DFT results

[LDA] monoclinic TiPtS2Se2 (space group Pm), neutral vacant S site (next to 1 Pt and 2 Ti), relative to the pure elements, supercell of 24 atoms (remark: doubtful: it includes the strain energy of another functional's geometry): ΔE_f = 1.55 eV
[r2SCAN] trigonal ThPa2O6 (space group P-3m1): resistivity × MFP, worst axis = 800 ×10⁻¹⁶ Ω m², transport spin polarization P_t = 100 %
[r2SCAN] cubic Pd6PtZn (space group Fm-3m): modulus of rigidity (G) = 53.0 GPa, modulus of elasticity in tension = 146 GPa, transverse contraction ratio = 0.37, calculated density = 12.7 g cm⁻³, bulk modulus B = 192 GPa, elastic anisotropy (universal index) = 1.2
[r2SCAN] orthorhombic Sr2Ga2Bi (space group Cmmm), (001) plane strained biaxially by +3%: V/N = 30.3 Å³/atom
[r²SCAN+U] orthorhombic LaGdCuO4 (space group Pbcm): V/N = 13.2 Å³/atom
[r2SCAN] trigonal BiRu2O6 (space group P-31m): mean net atomic charge of Bi from Bader analysis = 2.11 e, mean net atomic charge of Ru from Bader analysis = 1.98 e, mean net atomic charge of O from Bader analysis = -1.01 e
[r²SCAN with HSE06 band edges] orthorhombic LaTa3O9 (space group Pnma), H interstitial defect: (+/-) CTL above the VBM = 3.58 eV, (+/-) CTL below the CBM = 0.71 eV
[r2SCAN] rhombohedral ScHfPTe (space group R3m): reflectivity at 450 nm = 37 %, reflectivity at 550 nm = 37 %, reflectivity at 633 nm = 43 %, reflectivity at 650 nm = 44 %
[r²SCAN+U] triclinic CrVO3 (space group P1): electron effective mass at 17° from the normal to the ac plane = 4.4 mₑ, electron m* at 4° relative to the a axis = 13 mₑ
[CCSD(T) embedded in RPA+] yttrium oxide, Ni_i diffusion, bixbyite, charge state 0 (remark: this method missed its lab check): barrier to long-range migration in 3D = 1.58 eV
[r2SCAN] cubic sodium chlorate: electron band mass = 8.40 mₑ
[r²SCAN + spin-orbit coupling] monoclinic niobium diantimonide (space group C2/m), valence-band holes (remark: The undoped crystal's own electrons and holes change the coefficient by 10 μV/K or more up to 10²⁰ per cm³ at 300 K, up to 10²¹ at 600 K and up to 10²¹ at 900 K, and the second set's often at heavier doping and lower temperature too. Those values, of which some even have their sign reversed, hang on the overlap, and on giving electrons and holes the same relaxation time. HSE06 gives these bands no gap): thermoelectric power at 600 K and a carrier density of 1e+18 cm⁻³ = -18 μV/K, thermoelectric power at 600 K and a carrier density of 1e+19 cm⁻³ = -17 μV/K, thermoelectric power at 600 K and a carrier density of 1e+20 cm⁻³ = -6 μV/K, thermoelectric power at 600 K and a carrier density of 1e+21 cm⁻³ = 51 μV/K
[HSE06 + spin-orbit coupling] monoclinic BiGaZrO5 (space group C2/c), valence-band holes: thermoelectric power at 900 K and a carrier density of 1e+18 cm⁻³ = 686 μV/K, thermoelectric power at 900 K and a carrier density of 1e+19 cm⁻³ = 488 μV/K, thermoelectric power at 900 K and a carrier density of 1e+20 cm⁻³ = 297 μV/K, thermoelectric power at 900 K and a carrier density of 1e+21 cm⁻³ = 138 μV/K
[r²SCAN+rVV10] cubic ScPtSb (110) covered by hexagonal Mg (0001): shortest interfacial contact distance = 2.69 Å, interfacial dipole energy = 0.00748 eV
[r2SCAN] tetragonal Mg4Pd (space group I4_1/a): D(E_F) = 0.31 per eV per atom
[r²SCAN+rVV10] amorphous Ge27Si5Te21Se47 (at.%) (remark: a learned potential made the glass; this method failed its lab check; its conductivities tend to be low): Allen–Feldman thermal conductivity κ_AF at T = 100 K = 0.123 W/(m K), Allen–Feldman thermal conductivity κ_AF at T = 150 K = 0.130 W/(m K), Allen–Feldman thermal conductivity κ_AF at T = 200 K = 0.133 W/(m K), Allen–Feldman thermal conductivity κ_AF at T = 250 K = 0.134 W/(m K), Allen–Feldman thermal conductivity κ_AF at T = 400 K = 0.136 W/(m K), Allen–Feldman thermal conductivity κ_AF at T = 500 K = 0.137 W/(m K)
[HSE06+D3] rhombohedral fluorine (space group R-3m), external pressure of 4.5 GPa: calculated VBM–CBM gap = 5.52 eV
[r2SCAN] tetragonal ordered Ta0.75Nb0.25Mo (space group P4/mmm) (remark: metallic, and in good metals electrons carry most of the heat): bulk modulus divided by modulus of rigidity = 2.98, longitudinal speed of sound = 5.20 km s⁻¹, speed of sound (transverse waves) = 2.50 km s⁻¹, mean acoustic wave velocity = 2.81 km s⁻¹, Debye temp. = 328 K, theoretical minimum κ_L = 0.87 W/(m K)
[the calculation of magnetocrystalline anisotropy (cubic symmetry alone, to second order)] cubic Mn5GaSe8 (space group F-43m): magnetic anisotropy energy density K calculated self-consistently with r²SCAN = 0.00 MJ/m³, MAE per magnetic atom (r2SCAN, self-consistent) = 0.000 meV, magnetocrystalline anisotropy field from self-consistent r2SCAN calculations = 0.0 T, theoretical maximum BH product from self-consistent r2SCAN calculations = 0 kJ/m³, magnetic hardness parameter κ (self-consistent r2SCAN) = 0.00
[r2SCAN] AgMg3Se4 (space group Pm-3m): small-sphere absorption in water over the 400–700 nm range = 6.1 μm²/μm³, small-sphere absorption in water over the 700–1350 nm range = 22 μm²/μm³
[r²SCAN+rVV10] tetragonal Ga2GeTe (space group I-42d): incompressibility = 56 GPa
[r2SCAN] tetragonal Mg2Ag5Sn (space group I4/mmm): N(E_F) including spin-orbit coupling = 0.28 per eV per atom
[r²SCAN + spin-orbit coupling] Dy(OH)2Cl (space group P21/m), holes: thermoelectric power at 900 K and a carrier density of 1e+18 cm⁻³ = 768 μV/K, thermoelectric power at 900 K and a carrier density of 1e+19 cm⁻³ = 570 μV/K, thermoelectric power at 900 K and a carrier density of 1e+20 cm⁻³ = 374 μV/K, thermoelectric power at 900 K and a carrier density of 1e+21 cm⁻³ = 193 μV/K
[PET-OMAD-S (machine-learned potential)] orthorhombic Ti2NbMoN2 (space group Imm2): lowest optical phonon frequency at Γ (imaginary shown as negative) = 144.0 cm⁻¹